Simulation summary

compound	space group	system	theory	remark	softest optical mode frequency at q = 0 (negative if unstable) [1/cm]
WRh	Pmma	-	HISS	doubtful: differences from other cells or methods may come from unequal k-meshes, smearings or other settings	-55.74
Zr2MoAu	Fm-3m	+1% biaxial strain in the (001) plane	HISS	-	128.6